{"compound": "AgZrS2", "space_group": "R3m", "method": "DFT (PBE)", "unit-cell volume (hexagonal axes) [Å³]": 235.7, "number of formula units Z": 3}
{"compound": "Sc2ZrC2", "space_group": "R-3m", "method": "DFT (r2SCAN)", "unit cell volume (hexagonal axes) [Å³]": 244.0, "number of atoms in the cell": 15}